Simulation summary

orthorhombic RuTe₂; r2SCAN + SOC (remark: The undoped crystal's own electrons and holes change the coefficient by 10 μV/K or more up to 10¹⁸ per cm³ at 600 K and up to 10¹⁹ at 900 K, and the second set's often at heavier doping and lower temperature too. Those values hang on the gap, and on giving electrons and holes the same relaxation time. r2SCAN usually makes a gap too narrow. HSE06 gives these bands a gap of 0.97 eV); Seebeck coefficient at zero doping and T = 300 K 322 μV/K; Seebeck coefficient at zero doping and T = 600 K 131 μV/K; Seebeck coefficient at zero doping and T = 900 K 41 μV/K
Bi₂RuNiZr₂ [I4̄2d]; HSE06 + SOC; Seebeck coefficient at zero doping and T = 600 K -20 μV/K; Seebeck coefficient at zero doping and T = 900 K -31 μV/K
HgBaS₂ [Pmc2₁]; r2SCAN + SOC; Seebeck tensor component S_aa at 900 K without doping -615 μV/K; S_b (undoped, 900 K) -729 μV/K; thermoelectric power of the undoped crystal parallel to the c axis at 900 K -453 μV/K
Ir₃HfB₄ [P6₃/m]; HSE06 + SOC; Seebeck tensor component S_aa at room temperature without doping -1 μV/K; Seebeck tensor component S_aa at 600 K without doping -5 μV/K; Seebeck tensor component S_aa at 900 K without doping -11 μV/K; thermoelectric power of the undoped crystal parallel to the c axis at room temperature 16 μV/K; thermoelectric power of the undoped crystal parallel to the c axis at 600 K 14 μV/K; thermoelectric power of the undoped crystal parallel to the c axis at 900 K 10 μV/K